Calculated properties

tetragonal Fe-Ni-Au compound FeNi6Au in P4/mmm, no. 123 was studied in r²SCAN, where its volume scaling exponent of the magnetic moment equals 0.78 and its bulk modulus equals 201 GPa.

monoclinic Sr-Ni-Au compound Sr8NiAu2 in C2/m, no. 12 was studied in r²SCAN, where its product of resistivity and electron mean free path along the least favourable axis equals 52.0 ×10⁻¹⁶ Ω m² and its charge-current spin polarization Pj equals 15 %.

orthorhombic palladium germanide (PdGe2) in Cmce, no. 64 (uniaxial strain ∥ [001]: +3%) was studied in HSE06, where its calculated E_gap equals 0.00 eV.

Zr4SiN2 in Cmcm was studied in r²SCAN, where its mean on-site force constant Φii of Zr equals 212 N/m, its mean on-site force constant Φii of Si equals 171 N/m and its mean on-site force constant Φii of N equals 168 N/m.

Within HSE06, orthorhombic Hf-Pd-Au compound HfPdAu2 in Pmmn, no. 59 is found to have a density of states N(E) averaged over approximately EF ± 0.4 eV of 0.317 states/eV per atom.

Ra2YMoO6 in Fm-3m was studied in GGA-PBEsol, where its lowest ω_opt(Γ) (< 0 if imaginary) equals 85.19 cm^-1.

Within r2SCAN+rVV10, orthorhombic barium zirconium selenide in Pnma, no. 62 is found to have a mean atomic volume of 27.3 A^3/atom.

orthorhombic ordered In0.75Ga0.25Se in Cmcm, no. 63 was studied in mBEEF (remark: doubtful: it includes the strain energy of another functional's geometry), where its E_form equals -0.47 eV atom⁻¹.

Within GGA-PBEsol, Sc4Pt4Bi3Sb in P-43m is found to have a mean atomic volume of 22.0 A^3/atom.

Within r2SCAN shifted to the HSE06 gap, francisite-type YCu3O2(SeO3)2Cl is found to have a direct optical absorption onset E_onset at 1 μm⁻¹ of 3.75 eV, a calculated onset energy in excess of the band gap Eg of 0.38 eV, a direct optical absorption onset E_onset at 10 μm⁻¹ of 3.89 eV, a linear absorption coefficient (direct transitions, 589 nm) of 0.00 per μm and a theoretical maximum power conversion efficiency of a 0.5 μm thick solar cell from direct absorption of 0.6 %.

monoclinic Zr6C5H in C2/m, no. 12 (spin-paired calculation) was studied in r²SCAN, where its E_form equals -0.97 eV atom⁻¹.

Within GGA-PBEsol, WFe2 in Fd-3m is found to have a total magnetic moment per atom of 0.63 μB per atom.

Within r²SCAN, a (211) slab of cubic calcium cobalt hydride (CaCoH3) in Pm-3m, no. 221 is found to have a surface ionisation energy of 3.69 eV.

Ti4RuAg in P4/mmm was studied in LDA, where its density of states N(E) averaged over approximately EF ± 0.2 eV equals 0.603 states/eV per atom.

Within r²SCAN, tetragonal Ag-Mg compound AgMg5 in I4/mcm, no. 140 (in the AgCd5 lattice) is found to have a density of states N(E) averaged over approximately EF ± 0.4 eV of 0.366 states/eV per atom.

Within r²SCAN, monoclinic Nb-Au-Sn compound Nb3AuSn in P21/m, no. 11 is found to have an electronic DOS at the Fermi energy of 0.54 per eV per atom.

Within r2SCAN+D3(BJ), triclinic C4H8N10O8 in P-1, no. 2 (remark: doubtful) is found to have an average electron effective mass of 4.38 mₑ.

orthorhombic rubidium gold germanide (Rb3AuGe4) in Pmmn, no. 59 (evaluated at temperature T = 300 K) was studied in r²SCAN, where its lattice contribution to the thermal conductivity along a within one grain of size 100 nm equals 0.36 W/m-K, its κL ∥ b (within one 100 nm grain) equals 0.29 W/m-K and its phonon thermal conductivity in the c direction inside one 100 nm grain equals 0.65 W/m-K.

Within r2SCAN+U, orthorhombic RbV(HPO3)2 in Cmc21, no. 36 is found to have a B0 of 51 GPa.

AuTeI in P21/c was studied in r2SCAN+rVV10, where its convex hull distance ΔE_hull equals 0.0 meV atom⁻¹, its E_coh equals 2.72 eV atom⁻¹, its density equals 7.62 g/cm^3 and its SOC-corrected formation energy equals -0.119 eV atom⁻¹.

Within r2SCAN+rVV10 shifted to the HSE06 gap, AgAl2Te3Br in Cm is found to have a calculated onset energy in excess of the band gap Eg of 0.35 eV, a direct optical absorption onset E_onset at 10 μm⁻¹ of 3.57 eV, a linear absorption coefficient (direct transitions, 589 nm) of 0.00 per μm and a theoretical maximum power conversion efficiency of a 0.5 μm thick solar cell from direct absorption of 12.8 %.

CaZn9In2 in R-3m was studied in r²SCAN, where its λ_dip (reflectance) equals 660 nm and its reflectance at the dip minimum equals 77 %.

Sr3LaSi8 in P-4m2 was studied in r²SCAN, where its NN Si–Si separation equals 2.29 Å, its minimum lanthanum–silicon bond distance d_min equals 3.16 Å and its minimum strontium–silicon bond distance d_min equals 3.17 Å.

glassy (In2O3)0.295(Ga2O3)0.256(ZnO)0.45 was studied in r2SCAN+rVV10 (remark: a learned potential made the glass; this method failed its lab check; its conductivities tend to be low), where its vibrational thermal conductivity at 100 K in the Allen–Feldman model equals 0.461 W/m-K, its vibrational thermal conductivity at 150 K in the Allen–Feldman model equals 0.601 W/m-K, its vibrational thermal conductivity at 200 K in the Allen–Feldman model equals 0.694 W/m-K, its vibrational thermal conductivity at 250 K in the Allen–Feldman model equals 0.757 W/m-K, its vibrational thermal conductivity at 400 K in the Allen–Feldman model equals 0.853 W/m-K and its vibrational thermal conductivity at 500 K in the Allen–Feldman model equals 0.882 W/m-K.

Within r²SCAN, orthorhombic hafnium lead nitride (Hf3PbN) in Cmcm, no. 63 is found to have an E_form of -0.86 eV atom⁻¹.

Within r²SCAN, tetragonal V-Mn-Rh compound V2MnRh9 in P4/mmm, no. 123 is found to have a shear modulus of 148 GPa, a tensile modulus of 372 GPa, a lateral contraction ratio ν of 0.25, a density of 11.1 g/cm^3, a bulk modulus of 252 GPa and a universal anisotropy index A^U of 0.40.

Within r2SCAN+U, monoclinic NiTi(PO4)2 in P21/m, no. 11 is found to have an electron density-of-states effective mass of 14 mₑ, an electron effective density of states (Nc) at 300 K of 1.3e+21 per cm³, an energy of the next same-spin conduction band above the lowest conduction band of 0.00 eV, a hole mass of 8.6 mₑ, a valence band DOS mass of 7.8 mₑ and an effective density of states in the valence band at 300 K of 5.5e+20 per cm³.

Ag2MnP2S6 in C2/c was studied in r2SCAN+rVV10, where its phonon free energy at 50 K equals 43 meV atom⁻¹, its phonon free energy at 100 K equals 39 meV atom⁻¹, its phonon free energy at 200 K equals 22 meV atom⁻¹, its phonon free energy at 298 K equals -5 meV atom⁻¹, its phonon free energy at 600 K equals -128 meV atom⁻¹ and its phonon free energy at 1000 K equals -349 meV atom⁻¹.

Within r²SCAN, monoclinic KHf(CO3)(PO4) in P21, no. 4 is found to have a convex hull distance ΔE_hull of 35 meV atom⁻¹, an E_coh of 6.02 eV atom⁻¹, a density of 3.68 g/cm^3 and a SOC-corrected formation energy of -2.552 eV atom⁻¹.

Within r²SCAN, trigonal La-Sc-Ni-Sn compound LaScNi2Sn2 in P-3m1, no. 164 is found to have a Fermi-level DOS projected onto La 5d orbitals (per eV per La atom) of 0.58, a Fermi-level DOS projected onto La 4f orbitals (per eV per La atom) of 0.064, a Fermi-level DOS projected onto Sc 3d orbitals (per eV per Sc atom) of 0.30, a Fermi-level DOS projected onto Ni 3d orbitals (per eV per Ni atom) of 0.41, a Fermi-level DOS projected onto Sn 5s orbitals (per eV per Sn atom) of 0.010 and a Fermi-level DOS projected onto Sn 5p orbitals (per eV per Sn atom) of 0.28.

Within r²SCAN, tetragonal calcium palladium arsenide (CaPdAs) in I41md, no. 109 is found to have an electronic DOS at the Fermi energy of 0.32 per eV per atom.

Within r2SCAN+rVV10, Na2SrThS4 in P2/m is found to have a convex hull distance ΔE_hull of 26 meV atom⁻¹, an E_coh of 4.89 eV atom⁻¹, a density of 4.13 g/cm^3 and a SOC-corrected formation energy of -2.029 eV atom⁻¹.